First-principles data

| compound | space group | case | functional | result | observed |
|---|---|---|---|---|---|
| triclinic BaAgF₆ | P1̄, #2 | - | r²SCAN | density 5.17 g/cm³; energy above competing phases -48 meV/atom; cohesive energy 3.53 eV/atom | - |
| Sc5Si3 | P63/mcm | - | r²SCAN | net magnetic moment 0.00 μB/atom | - |
| cubic perovskite rubidium calcium trifluoride | - | - | LDA+U | static dielectric constant 20.4 | - |
| cubic RaAc₃ | Pm3̄m, #221 | - | r²SCAN | density 7.56 g/cm³; energy above competing phases 144 meV/atom; cohesive energy 2.88 eV/atom; states at Fermi level 1.86 per eV per atom | - |
| AuCu3-type ScIn₃ | Pm3̄m, #221 | - | GGA-PBEsol | density of states within about 0.2 eV of the Fermi level 0.478 states/eV per atom; Drude plasma energy (mean over directions) 6.189 eV; resistivity times mean free path, ρλ (mean over directions) 10.45 10⁻¹⁶ Ω m² | - |
| tetragonal cesium lead iodide dibromide | P4/mmm, #123 | - | r2SCAN+rVV10 | density 4.78 g/cm³; energy above competing phases 48 meV/atom; cohesive energy 3.00 eV/atom | - |
| cubic BaIrSi | P2₁3, #198 | - | GGA-PBE | volume 24.7 Å³/atom | - |
| rhombohedral HgBeS₂ | R3m, #160 | - | LDA | lowest optical phonon at the zone centre (negative if imaginary) 54.98 cm⁻¹ | - |
| monoclinic sodium magnesium orthophosphate | P2₁, #4 | - | r²SCAN | electronic permittivity 2.29 | - |
| Li8SrGa | Fm-3m | - | r²SCAN | density 1.38 g/cm³; cohesive energy 1.71 eV/atom | - |
| monoclinic Zr₂I₃Cl | Cm, #8 | - | r2SCAN, averaged at 300 K | mean hole mass 1.28 mₑ | - |
| tetragonal MgIn₂SnP₄ | I4̄, #82 | gap: G0W0, wavelength: 589, thickness: 500 | r2SCAN+rVV10 | theoretical Kane energy of the transition across the least direct gap 6.07 eV | - |
| HfZrAlN3 | I4mm | - | PBEsol+SOC | density of states within about 0.2 eV of the Fermi level 0.191 states/eV per atom | - |
| tetragonal RuZn | P4/nmm, #129 | - | isotropic Eliashberg theory in r2SCAN | superconducting temperature by isotropic Eliashberg theory in r2SCAN 0.1 K | - |
| dolomite-type BaSn(BO₃)₂ | - | - | r2SCAN+rVV10 | net magnetic moment 0.00 μB/atom | - |
| trigonal La₄O₅S | P3̄m1, #164 | temperature: 300 | Boltzmann equation in PET-MAD, on a structure that the potential relaxed and DFT didn't | share of the lattice thermal conductivity that is tunnelling between modes at 300 K by the Boltzmann equation in a learned potential 10 %; share of the heat-carrying phonons' scattering that is by four-phonon collisions at 300 K by the Boltzmann equation in a learned potential 15 %; free path beyond which half of the heat is carried at 300 K by the Boltzmann equation in a learned potential 7.3 nm | - |
| tetragonal K₂TlSbTe₄ | I4̄2m, #121 | - | HSE | theoretical band gap 0.78 eV | - |
| trigonal Hf₄SSe₅Te₂ | P3m1, #156 | lattice fixed to that of Pt₄SSe₅Te₂ | PBE+D3(BJ) | theoretical band gap 0.00 eV | - |
| 6H-Ba₃SrTa₂O₉ | - | - | r²SCAN | net magnetic moment 0.00 μB/atom | - |
| monoclinic GaHCl₂ | C2/c, #15 | - | r2SCAN+D4 | density 2.64 g/cm³ | - |
| double perovskite Ca2FeOsO6 | P21/c | - | r²SCAN | largest atomic moment 3.73 μB; magnetisation 0.00 T; lead of parallel spins over the best other order -148 meV per magnetic atom | - |
| tetragonal Ba₅Cu₄₂P₁₀ | P4/mmm, #123 | - | r²SCAN | volume 14.9 Å³/atom | - |
| half-Heusler HfPtSn | - | - | DD-r2SCANH with spin-orbit coupling | excess of the least direct gap over the band gap by DD-r2SCANH 1.34 eV | - |
| orthorhombic BaPt₂O₃ | Cmmm, #65 | - | r2SCAN+rVV10 | formation energy -1.17 eV/atom | - |
| Zr2TiMoSb2 | P-4m2 | - | GGA-PBEsol | density 8.04 g/cm³; states at Fermi level 0.57 per eV per atom | - |
| G-lanthanum pyrosilicate | - | - | r²SCAN | shear modulus 41 GPa; Young's modulus 107 GPa | - |
| hexagonal RaVO₃ | P6₃/mmc, #194 | - | r2SCAN+U | formation energy -2.78 eV/atom | - |
| Na4ZnPCl3 | P4/nmm | - | r2SCAN+rVV10 | formation energy -1.59 eV/atom | - |
| monoclinic chlorine trifluoride | C2/m, #12 | - | HSE | theoretical least direct gap 4.32 eV | - |
| monoclinic NOClF₂ | Pm, #6 | - | r²SCAN | net magnetic moment 0.00 μB/atom | - |
| cubic francium fluoride | Pm3̄m, #221 | - | r2SCAN+U | net magnetic moment 0.00 μB/atom | - |
| Cu3Au-type NaPb₃ | - | - | isotropic Eliashberg theory in PBEsol | superconducting temperature by isotropic Eliashberg theory 4.3 K | superconducting temperature 5.62 K (L1_2) |